Calculated properties

## CsFeF4 (space group Pmma)
r²SCAN+U results
elastic constant (C11): 114 GPa
elastic constant (C12): 20.6 GPa
elastic constant (C13): 17.7 GPa
elastic constant (C22): 150 GPa
elastic constant (C23): 27.0 GPa
elastic constant (C33): 68.2 GPa